Simulation summary

crystal, space group, system, functional, remark, result
strontium oxide (SrO), -, "O vacancy hopping, rock-salt, +2 charge state", RPA+ on HSE06's orbitals, not checked against measurements, "migration barrier (one hop, over the shortest distance, 3.65 Å) 1.70 eV"
zinc manganese titanium sulfide ZnMnTiS₄, No. 74, -, r2SCAN meta-GGA, -, field gradient Vzz (Zn) 1.21 ×10²¹ V/m²; field gradient's asymmetry (Zn) 0.09; quadrupole coupling size (Zn) 3.56 MHz; highest NQR line (Zn) 1.07 MHz; field gradient Vzz (Mn) 1.91 ×10²¹ V/m²; field gradient's asymmetry (Mn) 0.05
sodium tetraphenylborate (C₂₄H₂₀BNa), No. 121, -, r2SCAN+rVV10, -, quadrupole coupling size (B) 0.087 MHz; highest NQR line (B) 0.044 MHz
C₁₆H₁₆N₂O₁₀Zn, No. 1, electrons as charge carriers, HSE06+SOC, -, highest power factor over relaxation time (300 K) 4.8 ×10¹⁰ W/(m K² s); highest power factor over relaxation time (600 K) 6.2 ×10¹⁰ W/(m K² s); highest power factor over relaxation time (900 K) 5.5 ×10¹⁰ W/(m K² s)
Y4Zr3O12, P1, "(10-2) surface, ending in 2 O over 4 O, from the bulk band edges", HSE06 hybrid DFT, -, surface electron affinity 1.36 eV
Hf₄VZn₃ intermetallic, No. 123, -, r2SCAN+SOC, -, "orbital moments (spins along c, V) -0.134 μB"
FrSbF₆, No. 148, -, r2SCAN meta-GGA, -, hole mass (in the ab plane) 13 m_e; hole mass (along c) 24 m_e
RaCoTeO₆, No. 5, -, r2SCAN+U, -, electron effective mass 15.00 electron masses